First-principles data

NbNiB in Cmcm, (111) surface / RPBE / RPBE-calculated oxygen adsorption energy ΔE_O* -1.59 eV